Calculated properties

Calculations on LaZn2 (space group Fd-3m) with PET-OMat-S (machine-learned potential) yield a unit-cell volume of 512.0 Å³, a number of atoms in the cell of 24 and a volume per atom of 21.33 Å³.
With DFT-PBEsol, we obtain for Sr2Ca2AsBiO (space group I4mm) a volume of the unit cell (14 atoms) of 365.6 Å³.
Calculations on Na3Ge3TaSi2O14 (space group P1) with DFT-r2SCAN yield a unit-cell volume (Z = 1) of 282.9 Å³.
With r2SCAN+D3(BJ)-ATM, we obtain for NaCl2 (space group I4/mmm) a conventional cell volume of 318.0 Å³ and a number of atoms in the cell of 12.
Calculations on Hg2SnSiBi4 (space group I-4) with DFT-r2SCAN yield a unit cell volume of 579.5 Å³, a number of formula units Z of 2 and a volume per atom of 36.22 Å³.
With DFT-r2SCAN, we obtain for Al2Ag3Rb (space group P6/mmm) a volume of the unit cell of 131.3 Å³, a number of formula units Z of 1 and a volume per atom of 21.89 Å³.
With DFT-r2SCAN, we obtain for Sn2Ga2Ba3 (space group Immm) a cell volume of 491.5 Å³ and a number of formula units Z of 2.
With DFT-r2SCAN, we obtain for Al4InPSb4 (space group I-4) a unit cell volume (20 atoms) of 566.6 Å³.
Calculations on Ti2HfC (space group Cmmm) with DFT-r2SCAN yield a unit cell volume (Z = 2) of 124.9 Å³.
Calculations on LaAlGe (space group I41md) with DFT-PBEsol yield a unit cell volume (12 atoms) of 275.5 Å³.
Calculations on Cu4BaAs2 (space group Cmmm) with DFT-PBEsol yield a unit cell volume (Z = 2) of 248.2 Å³ and a volume per atom of 17.73 Å³.
With r2SCAN+rVV10, we obtain for BiInAu (space group R-3m) a volume of the conventional unit cell (hexagonal axes, 18 atoms) of 465.3 Å³.